Simulation summary

Formula & Space group & Case & Functional & Remark & Result \\
\hline
bismuth magnesium aluminum oxide (BiMg$_{2}$AlO$_{6}$) & R3, rhombohedral & p-type conduction & r2SCAN+SOC & - & Seebeck coefficient at 900 K (doping 1e+18 per cm³) 885 μV/K; Seebeck coefficient at 900 K (doping 1e+19 per cm³) 687 μV/K; Seebeck coefficient at 900 K (doping 1e+20 per cm³) 489 μV/K; Seebeck coefficient at 900 K (doping 1e+21 per cm³) 291 μV/K \\
intermetallic Pt$_{2}$Al & Pnma, orthorhombic & at 300 K & r²SCAN & metallic, and in good metals electrons carry most of the heat; the lattice part leaves out scattering by electrons, so may be too high & lattice thermal conductivity 2.4 W/(m K); isotopically pure lattice thermal conductivity 2.4 W/(m K); lattice thermal conductivity in 100 nm grains 1.9 W/(m K); lattice thermal diffusivity 0.92 mm²/s; isochoric heat capacity 2.66 MJ/(m³ K); heat capacity weighted anharmonic linewidth percent of frequency 2.6 \\